[r2SCAN meta-GGA] CsKU2O7 (space group P4/mmm): m_e* (∥ ab) = 31 m0
[r2SCAN meta-GGA] Tl3BiNp2O9 (space group P-3m1, no. 164): m_e* (∥ ab) = 3.6 m0, conduction-band effective mass along c = 4.4 m0
[r2SCAN+rVV10] Cd5Te4Se (space group P3m1, no. 156): m_e* (∥ ab) = 0.13 m0, conduction-band effective mass along c = 0.18 m0
[r2SCAN+rVV10] C12H14Br2N2Zn (space group C2/c): electron m* (∥ b) = 1.6 m0, effective electron mass at 18° to the c direction = 6.7 m0, m_e* at 18° from the (100) plane normal = 12 m0
[r2SCAN meta-GGA] BaSn2O3 (space group Cmcm, no. 63): electron effective mass along the a axis = 0.13 m0, electron m* (∥ b) = 0.36 m0, conduction-band effective mass along c = 1.1 m0
[r2SCAN meta-GGA] CdSeO3 (cadmium selenite) (space group P2_1/c, no. 14): electron effective mass along a direction 4° from [100] = 0.67 m0, electron m* (∥ b) = 1.6 m0, electron effective mass at 4° from c* = 3.3 m0
[r2SCAN+rVV10] KCaHoBr6 (space group P-31c, no. 163): m_e* (∥ ab) = 2.7 m0, conduction-band effective mass along c = 9.3 m0
[r2SCAN meta-GGA] PbZn(SeO4)2 (space group R-3, no. 148): m_e* (∥ ab) = 0.55 m0, conduction-band effective mass along c = 0.94 m0
[r2SCAN+rVV10] C8H4N2S2 (space group P21/c): electron m* (∥ b) = 4.3 m0, m_e* at 23° from [101] = 9.4 m0, m_e* at 13° from [10−1] = 27 m0
[r2SCAN+rVV10] C24H38N6O4P2PdS4 (space group P-1): electron effective mass along the a axis = 2.9 m0, m_e* at 19° from [011] = 41 m0
[r2SCAN+rVV10] C15H8N2OS (space group P21): electron m* (∥ b) = 3.9 m0, conduction-band effective mass along c = 32 m0
[r2SCAN+rVV10] C9H9NO4 (space group P-1, no. 2): m_e* at 15° from [011] = 27 m0, m_e* at 27° from the (100) plane normal = 47 m0
[r2SCAN+rVV10] RbNaIrCl6 (space group P312): m_e* (∥ ab) = 10 m0
[r2SCAN+U] Na2CdMnCl6 (space group R3, no. 146): m_e* (∥ ab) = 0.56 m0, conduction-band effective mass along c = 0.46 m0
[r2SCAN+rVV10] Na3CeAc2Se6 (space group C2/m, no. 12): electron m* (∥ b) = 9.6 m0, m_e* at 21° from [101] = 44 m0
[r2SCAN+rVV10] Sc2S2ICl (space group Pmm2, no. 25): electron m* (∥ b) = 1.3 m0, electron effective mass along the a axis = 2.3 m0, conduction-band effective mass along c = 2.8 m0